Zn$_3$BaSb$_3$ (#148) / r2SCAN+rVV10 / zz component of the Ba electric-field-gradient tensor in its principal axis system -3.98 ×10²¹ V/m² / quadrupole asymmetry parameter for barium 0.00 / unsigned quadrupole coupling constant (QCC) of Ba 22.7 MHz / highest NQR transition frequency for Ba 11.4 MHz / zz component of the Zn electric-field-gradient tensor in its principal axis system 0.95 ×10²¹ V/m² / quadrupole asymmetry parameter for zinc 0.66
La$_3$N$_2$S (#164) / DFT (r2SCAN) / zz component of the N electric-field-gradient tensor in its principal axis system 0.45 ×10²¹ V/m² / quadrupole asymmetry parameter for nitrogen 0.00 / unsigned quadrupole coupling constant (QCC) of N 0.223 MHz / highest NQR transition frequency for N 0.168 MHz / zz component of the S electric-field-gradient tensor in its principal axis system 0.73 ×10²¹ V/m² / quadrupole asymmetry parameter for sulfur 0.00
Rb4P2Se6·4H2O (Pnnm) / DFT (r2SCAN) / zz component of the P electric-field-gradient tensor in its principal axis system 0.84 ×10²¹ V/m² / quadrupole asymmetry parameter for phosphorus 0.13 / zz component of the O electric-field-gradient tensor in its principal axis system -13.7 ×10²¹ V/m² / quadrupole asymmetry parameter for oxygen 0.87 / unsigned quadrupole coupling constant (QCC) of O 8.50 MHz / highest NQR transition frequency for O 2.30 MHz
Ni$_3$BAs (#12) / DFT (r2SCAN) / zz component of the B electric-field-gradient tensor in its principal axis system 0.32 ×10²¹ V/m² / quadrupole asymmetry parameter for boron 0.31 / unsigned quadrupole coupling constant (QCC) of B 0.317 MHz / highest NQR transition frequency for B 0.161 MHz / zz component of the As electric-field-gradient tensor in its principal axis system -10.9 ×10²¹ V/m² / quadrupole asymmetry parameter for arsenic 0.03
RhNiV$_2$ (#123) / DFT (r2SCAN) / zz component of the V electric-field-gradient tensor in its principal axis system 1.12 ×10²¹ V/m² / quadrupole asymmetry parameter for vanadium 0.33 / unsigned quadrupole coupling constant (QCC) of V 1.40 MHz / highest NQR transition frequency for V 0.297 MHz / zz component of the Ni electric-field-gradient tensor in its principal axis system -0.05 ×10²¹ V/m² / quadrupole asymmetry parameter for nickel 0.00
Sm$_2$CeCs$_2$S$_6$ (#12) / r2SCAN+rVV10 / zz component of the Cs electric-field-gradient tensor in its principal axis system -12.4 ×10²¹ V/m² / quadrupole asymmetry parameter for cesium 0.07 / unsigned quadrupole coupling constant (QCC) of Cs 1.02 MHz / highest NQR transition frequency for Cs 0.219 MHz / zz component of the Ce electric-field-gradient tensor in its principal axis system 6.69 ×10²¹ V/m² / quadrupole asymmetry parameter for cerium 0.08
Sn$_6$Ir$_7$Ti$_4$ (#229) / DFT (r2SCAN) / zz component of the Ti electric-field-gradient tensor in its principal axis system 9.83 ×10²¹ V/m² / quadrupole asymmetry parameter for titanium 0.00 / unsigned quadrupole coupling constant (QCC) of Ti 58.7 MHz / highest NQR transition frequency for Ti 12.6 MHz / zz component of the Sn electric-field-gradient tensor in its principal axis system -2.60 ×10²¹ V/m² / quadrupole asymmetry parameter for tin 0.31
ordered Rb$_{1.5}$Li$_{0.5}$CrO$_4$ (#164) / DFT (r2SCAN) / zz component of the Li electric-field-gradient tensor in its principal axis system -0.026 ×10²¹ V/m² / quadrupole asymmetry parameter for lithium 0.00 / unsigned quadrupole coupling constant (QCC) of Li 0.026 MHz / highest NQR transition frequency for Li 0.013 MHz / zz component of the Cr electric-field-gradient tensor in its principal axis system -1.05 ×10²¹ V/m² / quadrupole asymmetry parameter for chromium 0.00